{"compound": "orthorhombic Ir₆CuGa₅", "space_group": "Cmmm", "method": "r2SCAN", "convex hull distance ΔE_hull [meV/atom]": 0.0, "cohesive energy E_c [eV per atom]": 5.47, "density of states at the Fermi energy [per eV per atom]": 0.20, "bare electronic specific heat coefficient γ [mJ/(mol K²)]": 5.6, "mass per unit volume [g/cc]": 15.9, "formation energy per atom including spin-orbit coupling [eV per atom]": -0.369}
{"compound": "rhombohedral Ta₇Ir₆", "space_group": "R3̄m", "method": "r2SCAN", "convex hull distance ΔE_hull [meV/atom]": 60, "cohesive energy E_c [eV per atom]": 8.15, "density of states at the Fermi energy [per eV per atom]": 0.84, "bare electronic specific heat coefficient γ [mJ/(mol K²)]": 25.6, "mass per unit volume [g/cc]": 18.84, "formation energy per atom including spin-orbit coupling [eV per atom]": -0.599}